Calculated properties

TiCuGeSi [P4/nmm] by r2SCAN => states at the Fermi level per eV per atom of its element (Ti 3d) 1.10, states at the Fermi level per eV per atom of its element (Cu 3d) 0.15, states at the Fermi level per eV per atom of its element (Ge 4s) 0.012, states at the Fermi level per eV per atom of its element (Ge 4p) 0.29, states at the Fermi level per eV per atom of its element (Si 3p) 0.20
CrZn5 [No. 65] by r2SCAN => states at the Fermi level per eV per atom of its element (Cr 3d) 0.64, states at the Fermi level per eV per atom of its element (Zn 3d) 0.008
Ti2Fe2Co2InAl [No. 115] by r2SCAN => states at the Fermi level per eV per atom of its element (Ti 3d) 0.26, states at the Fermi level per eV per atom of its element (Fe 3d) 0.70, states at the Fermi level per eV per atom of its element (Co 3d) 0.30, states at the Fermi level per eV per atom of its element (In 5s) 0.008, states at the Fermi level per eV per atom of its element (In 5p) 0.087, states at the Fermi level per eV per atom of its element (Al 3p) 0.14
YAuSi [No. 47] by r2SCAN => states at the Fermi level per eV per atom of its element (Y 4d) 0.59, states at the Fermi level per eV per atom of its element (Au 5d) 0.073, states at the Fermi level per eV per atom of its element (Si 3p) 0.23